First-principles data

DFT (PBEsol) run on MoWRu2Co4 [No. 38] finished: total spin moment per formula unit = 0.30 μB
r2SCAN+U+rVV10 run on MnGa2Cl8 [No. 12] finished: total spin moment per formula unit = 0.00 μB
DFT (r2SCAN) run on Mg15TeSe2S12 [Imm2] finished: total spin moment per formula unit = 0.00 μB
r2SCAN+U run on ZnNiMnO4 [No. 74] finished: total spin moment per formula unit = 1.00 μB